DFT results

r2SCAN gives K3CmF8 (I4/mmm, no. 139) a formation energy of -3.04 eV/atom.
r2SCAN predicts that La4Te3 (Cmmm, no. 65) has a formation energy of -1.47 eV/atom.
r2SCAN gives Hf2As3S (P4mm) a formation energy of -1.02 eV/atom.
r2SCAN predicts that Cs2ScAlTe4 (C2) has a formation energy of -1.23 eV/atom.
r2SCAN predicts that Ni12SnB5 (Immm, no. 71) has a formation energy of -0.19 eV/atom.
r2SCAN predicts that BaIrAsF (P4/nmm) has a formation energy of -2.04 eV/atom.
r²SCAN+U gives MoF3 (Pm-3m) a formation energy of -2.77 eV/atom.
r2SCAN predicts that lanthanum monosilicate (La2SiO5) (P2_1/c, no. 14) has a formation energy of -3.60 eV/atom.